monoclinic strontium calcium cadmium phosphide SrCaCd4P4 (C2/m)
functional: GGA-PBEsol
mean interatomic distance between calcium and its 6 nearest neighbouring atoms: 3.007 Å
mean interatomic distance between strontium and its 6 nearest neighbouring atoms: 3.038 Å